Simulation summary

SrMn<sub>2</sub>O<sub>4</sub> [No. 88]
functional: r²SCAN+U+rVV10
conventional cell volume: 347.8 Å³
number of atoms in the cell: 28